With r²SCAN, we obtain for Ca4MgGa3 [P4/mmm, tetragonal] a convex hull distance ΔE_hull of 61 meV per atom, a cohesive energy of the solid of 2.70 eV per atom, a DOS(E_F) of 0.51 per eV per atom, a bare Sommerfeld coefficient of 9.52 mJ/(mol K²) and a ρ of 3.20 g/cc.
Calculations on Nb2IrAu [P4/mmm, tetragonal] with r²SCAN yield a convex hull distance ΔE_hull of 8 meV per atom, a cohesive energy of the solid of 6.25 eV per atom, a DOS(E_F) of 0.67 per eV per atom, a bare Sommerfeld coefficient of 6.32 mJ/(mol K²), a ρ of 14.38 g/cc and a SOC-corrected formation energy of -0.417 eV per atom.
Calculations on Sc6Ni13Ga4 [Im-3m] with r²SCAN yield a convex hull distance ΔE_hull of 0.0 meV per atom, a cohesive energy of the solid of 4.74 eV per atom, a DOS(E_F) of 0.46 per eV per atom, a bare Sommerfeld coefficient of 24.8 mJ/(mol K²) and a ρ of 6.86 g/cc.
Calculations on LaCu2 [I41/amd, tetragonal] with r²SCAN yield a convex hull distance ΔE_hull of 11 meV per atom, a cohesive energy of the solid of 4.09 eV per atom, a DOS(E_F) of 0.61 per eV per atom, a bare Sommerfeld coefficient of 4.32 mJ/(mol K²) and a ρ of 7.06 g/cc.
With r²SCAN, we obtain for Ba2Ir2Sn2B [C2/m, monoclinic] a convex hull distance ΔE_hull of 0.0 meV per atom, a cohesive energy of the solid of 5.08 eV per atom, a DOS(E_F) of 0.36 per eV per atom, a bare Sommerfeld coefficient of 5.95 mJ/(mol K²), a ρ of 8.21 g/cc and a SOC-corrected formation energy of -0.633 eV per atom.
Calculations on Sc3ZrC2S2 [P3m1, trigonal] with r²SCAN yield a convex hull distance ΔE_hull of 37 meV per atom, a cohesive energy of the solid of 6.41 eV per atom, a DOS(E_F) of 0.27 per eV per atom, a bare Sommerfeld coefficient of 5.12 mJ/(mol K²) and a ρ of 4.24 g/cc.
With r²SCAN, we obtain for Na2ZrSnS4 [P2/m] a convex hull distance ΔE_hull of 50 meV per atom, a cohesive energy of the solid of 4.23 eV per atom, a DOS(E_F) of 0.06 per eV per atom, a bare Sommerfeld coefficient of 1.20 mJ/(mol K²), a ρ of 3.62 g/cc and a SOC-corrected formation energy of -1.357 eV per atom.
With r²SCAN, we obtain for Ni3CuSi6 [R-3m, rhombohedral] a convex hull distance ΔE_hull of 12 meV per atom, a cohesive energy of the solid of 4.90 eV per atom, a DOS(E_F) of 0.16 per eV per atom, a bare Sommerfeld coefficient of 3.8 mJ/(mol K²) and a ρ of 5.17 g/cc.